{"formula": "CrGa₁₆Sr₇Te₁₆Se₁₆", "sg": "P2", "xc": "DFT (r2SCAN)", "remark": "the magnetic order is undecided", "net moment [μB per atom]": 0.07}
{"formula": "RuFe2Al3", "sg": "P4/mmm", "case": "(110) surface, 8.2 Å film", "xc": "hybrid DFT (HSE06)", "net moment [μB per atom]": 0.91}
{"formula": "EuMgZnAl", "sg": "F-43m", "case": "at 1.5 GPa", "xc": "mBEEF", "net moment [μB per atom]": 1.76}
{"formula": "Al₃Fe₈", "sg": "C2/m", "xc": "DFT (r2SCAN)", "net moment [μB per atom]": 1.80}
{"formula": "CrNiSe₂", "sg": "P2₁/c", "xc": "r2SCAN+rVV10", "net moment [μB per atom]": 0.00}
{"formula": "TiV2Ag4", "sg": "I4mm", "xc": "DFT (r2SCAN)", "net moment [μB per atom]": 0.68}
{"formula": "ZnInCl3", "sg": "P1", "xc": "DFT (r2SCAN)", "net moment [μB per atom]": 0.00}
{"formula": "In2VAsSe6", "sg": "Pc", "xc": "r2SCAN+rVV10", "remark": "the magnetic order is undecided", "net moment [μB per atom]": 0.20}
{"formula": "Rh₄Ni₃Cr", "sg": "Pmma", "xc": "DFT (r2SCAN)", "net moment [μB per atom]": 0.26}
{"formula": "MoBaO₃", "sg": "P4/mmm", "xc": "r2SCAN+U", "net moment [μB per atom]": 0.00}
{"formula": "molybdenum sesquisulfide (Mo₂S₃)", "sg": "P2₁/m", "xc": "DFT (PBE)", "net moment [μB per atom]": 0.00}
{"formula": "V₂Ti₂GaS₈", "sg": "Imm2", "xc": "DFT (r2SCAN)", "net moment [μB per atom]": 0.00}